| formula | space group | case | functional | remark | result | experimental value |
|---|---|---|---|---|---|---|
| 2H-MoS2 | P6_3/mmc | defect pair of the sulfur vacancy and niobium on the molybdenum site (V_S–Nb_Mo) | r²SCAN | - | binding energy Eb (Nb_Mo^-1 + V_S^0 ⇌ (Nb_Mo-V_S)^-1, isolated defects minus complex) 0.06 eV; binding energy Eb (Nb_Mo^-1 + V_S^-1 ⇌ (Nb_Mo-V_S)^-2, isolated defects minus complex) -0.44 eV | - |
| Nb7Mn4Pd2 | C2/m | - | r²SCAN | - | shear modulus G 83 GPa; Young's modulus E 212 GPa | - |
| YAgAs | P63/mmc | - | MACE-MPA-0 (machine-learned potential) | - | softest optical mode frequency at q = 0 (negative if unstable) -38.34 cm-1 | - |
| La2Ni3Si | P6_3/mmc | - | r²SCAN | - | unscreened Drude plasma frequency ħω_p 2.24 eV; smallest principal Drude plasma energy ħω_p 2.01 eV; lowest plasmon energy 13.63 eV; solar energy absorption of an opaque layer 41 %; luminous transmittance of a 10 nm thick film 17 %; width of the photon-energy range with hyperbolic dispersion 0.00 eV | - |
| ScZr4TaSi4 | P4/m | - | PBEsol | - | softest optical mode frequency at q = 0 (negative if unstable) 116.2 cm-1; phonon-limited basal-plane resistivity at 300 K 48.82 μΩ-cm; phonon-limited resistivity along the c axis at 300 K 57.61 μΩ-cm; electron-phonon interaction constant lambda 0.387; 300 K electron mean free path 3.620 nm | - |
| ThCr2Si2-type LaPd2As2 | - | - | r²SCAN | without LO-TO splitting | highest phonon wavenumber at q = 0 (without LO–TO splitting) 232 cm-1 | - |
| Fe3CoPdPt | P2/m | 1 + 1 superlattice | PBEsol | - | density ρ 11.66 g/cm3; average nearest-neighbor distance 2.464 angstrom; lattice parameter along the a axis 4.377 angstrom; lattice parameter b 5.410 angstrom; unit-cell edge length c 6.397 angstrom; conventional-cell β 97.01 ° | - |
| Ba2Zr6O13 | C2/m | - | r²SCAN | - | absorptive part of the interband relative permittivity at 0.5 eV 2.7; absorptive part of the interband relative permittivity at 0.75 eV 2.4; absorptive part of the interband relative permittivity at 1 eV 1.5; absorptive part of the interband relative permittivity at 1.25 eV 1.2; absorptive part of the interband relative permittivity at 1.5 eV 0.99; absorptive part of the interband relative permittivity at 2 eV 0.55 | - |
| Na3Nd2PaTe6 | C2/m | - | r²SCAN+rVV10 | - | Pa–Te nearest-neighbor distance 3.13 angstrom; Nd–Te nearest-neighbor distance 3.17 angstrom; Na–Te nearest-neighbor distance 3.20 angstrom | - |
| Gd5Bi3 | P63/mcm | - | r²SCAN+rVV10 | - | ⟨q_Bader⟩(Gd) 1.08 e; ⟨q_Bader⟩(Bi) -1.80 e | - |
| AuIn2 | Fm-3m | +1.5% uniaxial strain along [111] | PBEsol | - | calculated energy band gap 0.00 eV | unstrained AuIn2 (Fm-3m): band gap 0 eV (a metal, no gap) |
| GeI2 | R-3m | - | HSE06+D3 | - | highest Γ-point phonon frequency without LO–TO splitting (HSE06) 184 cm-1; strongest IR line intensity normalized to the sum of all IR intensities, calculated with HSE06 93 %; HSE06 integrated intensity of the strongest infrared band 772 km/mol per formula unit; total IR intensity per unit volume (HSE06) 8.17 km/mol per Å³; strongest IR-active phonon frequency from the HSE06 hybrid functional 73 cm-1 | - |